MoZnN2 (#186) by r2SCAN meta-GGA → vibrational Helmholtz energy A_vib at 50 K 75 meV atom⁻¹, vibrational Helmholtz energy A_vib at 100 K 74 meV atom⁻¹, vibrational Helmholtz energy A_vib at 200 K 67 meV atom⁻¹, vibrational Helmholtz energy A_vib at 298 K 52 meV atom⁻¹, vibrational Helmholtz energy A_vib at 600 K -25 meV atom⁻¹, vibrational Helmholtz energy A_vib at 1000 K -181 meV atom⁻¹